Compound; Space group; System; Functional; E_vac − E_CBM [eV]
CaSnO3; R-3; (10-14) surface, ending in O over 2 O, from the bulk band edges; hybrid DFT (HSE06); 3.04
C16H26Cu2N4O12; P-1; (10-1) surface, ending in H (out of CH3O2) over H (out of H2O), CH (out of CH2O), H, C, H, 2 H, H, O, HO (out of CH2O), C, HO (out of H2O), C3N, CH2O2 (out of CH3O2) and O, from the bulk band edges; r2SCAN+rVV10; 3.56
GaB3N3P; P3m1; (11-20) surface, 5.8 Å film; r2SCAN+rVV10; 3.80
HgGeS; P3m1; (112̄0) facet, thickness t = 5.3 Å; DFT (PBEsol); 4.42